Calculated properties

DFT-r2SCAN predicts that MgAu₂Zn₄ [P4₂/mnm] has an interband part of Im ε(ω) at a photon energy of 0.5 eV of 85, an interband part of Im ε(ω) at a photon energy of 0.75 eV of 83, an interband part of Im ε(ω) at a photon energy of 1 eV of 41, an interband part of Im ε(ω) at a photon energy of 1.25 eV of 22, an interband part of Im ε(ω) at a photon energy of 1.5 eV of 19 and an interband part of Im ε(ω) at a photon energy of 2 eV of 19.
DFT-r2SCAN gives Sc₄HfTaCo₆ [I4/mmm] a mass density of 8.000 g/cm3, a nearest-neighbor distance averaged over all atoms of 2.676 Å, a unit-cell parameter a of 4.424 Å, a unit-cell parameter c of 18.94 Å and an average distance from the Ta site to its 8 nearest neighbors of 2.645 Å.
DFT-r2SCAN predicts that the (001) Sm₂BiO₂ surface [I4/mmm] (terminated by half a layer of Bi over Sm) has a tensile surface stress τ averaged over in-plane directions of -0.3 N/m.
r2SCAN + SOC gives CsHgBr₃ [P3₁21] an intrinsic electrical conductivity divided by the relaxation time at 900 K of 0.00064 ×10¹⁸ per Ω m s.